Calculated properties

Within r²SCAN, a substitutionally disordered alloy of (NixFe1−x)2B (x = 0.25) (#140) is found to have a mean sizes of spin moments in atomic spheres (Fe) of 2.43 μB, a mean sizes of spin moments in atomic spheres (Ni) of 0.40 μB and a mean sizes of spin moments in atomic spheres (B) of 0.13 μB. Ca3Mg4In4 (Immm) was studied in r²SCAN, where its mean Bader basin volume (Ca) equals 16.7 Å³, its mean Bader basin volume (Mg) equals 9.8 Å³ and its mean Bader basin volume (In) equals 52.0 Å³. Within r2SCAN with HSE06 band edges, a copper vacancy (V(Cu)) in CdCu2SSe3Si (#8) (in the growth that favours it most) is found to have a formation energy with Fermi level in mid gap of 0.19 eV. Hf2Zr2Pd (C2/m) was studied in r²SCAN, where its width of hyperbolic range equals 0.00 eV and its mean interband ε2 from 800 to 2500 nm equals 50. Within r²SCAN, AlCu3Ga4Y2 (#115) is found to have a unscreened plasma energy of free electrons of 5.39 eV, a least unscreened plasma energy over polarisations of 4.70 eV, a lowest plasmon of 14.26 eV, a sunlight absorbed by an opaque piece of 40 %, a daylight through a 10 nm film of 27 % and a width of hyperbolic range of 0.00 eV. GeSnTe2 (#160) was studied in r2SCAN+rVV10, where its nearest neighbours (Ge–Te) equals 2.81 Å and its nearest neighbours (Sn–Te) equals 2.96 Å. Within r²SCAN, AgF6InMg (#102) is found to have a density of 4.80 g/cm³. Within r²SCAN, substitutional lanthanum on the barium site (La(Ba)) (site 2 of 2) in Ba2SiTe4 (#11) (1 in 8) (remark: doubtful: the cell may not be fully relaxed) is found to have a lattice constant a of 7.476 Å and a lattice constant c of 9.705 Å. Within r2SCAN with HSE06 band edges, a tungsten vacancy (V(W)) in CoLa3O6S3W (#176) is found to have a zero phonon line (electron capture at charge -5) of 0.80 eV, a relaxation energy (electron capture at charge -5) of 0.35 eV, a mean phonon energy (electron capture at charge -5) of 35 meV, a lower bound on the Huang Rhys factor (electron capture at charge -5) of 10.1, a classical barrier to nonradiative capture (electron capture at charge -5) of 0.14 eV and an emission peak if radiative (electron capture at charge -5) of 0.45 eV. purple plague (AuAl2) (Fm-3m) (-1.5% biaxial strain in the (111) plane, other dimensions held) was studied in r²SCAN, where its mean distance to the nearest neighbour equals 2.574 Å, its shortest distance from Al to its first shell of neighbours equals 2.574 Å and its longest distance from Al to its first shell of neighbours equals 2.585 Å. Nb6IrSb (Pm-3) was studied in r²SCAN, where its interband ε2 (3 eV) equals 18 and its interband ε2 (5 eV) equals 11. Within r²SCAN, Ni2Rh (Cmcm) is found to have a nearest neighbours (Ni–Rh) of 2.51 Å and a nearest neighbours (Ni–Ni) of 2.54 Å. Hg2CdZnS4 (I-42m) was studied in G0W0 from r2SCAN (with r2SCAN's spin-orbit coupling added), where its computed least direct gap by G0W0 with spin-orbit coupling equals 1.40 eV and its computed excess of the least direct gap over the band gap by G0W0 with spin-orbit coupling equals 0.00 eV. Within r2SCAN+rVV10, AgCuHgSnTe4 (#82) (at 300 K) is found to have a lattice thermal conductivity within one 100 nm grain (a) of 0.82 W/(m K), a lattice thermal conductivity within one 100 nm grain (b) of 0.82 W/(m K) and a lattice thermal conductivity within one 100 nm grain (c) of 0.61 W/(m K). Rb2Se3Te2 (#12) was studied in HSE06, where its computed band gap equals 0.00 eV. Within r²SCAN, substitutional silicon on the indium site neighboring an indium vacancy (Si(In)–V(In)) in CuAu-I ordered As2GaIn (#115) (an ordered alloy) is found to have a lowest energy found relative to the nearest pair (charge -2, 5.87 Å apart) of 0.16 eV and a lowest energy found relative to the nearest pair (charge -2, 5.92 Å apart) of 0.13 eV.